Simulation summary

formula	symmetry	theory	density of states at the Fermi level [per eV per atom]
Ca2PtGeSi2	Fmmm	r2SCAN	0.32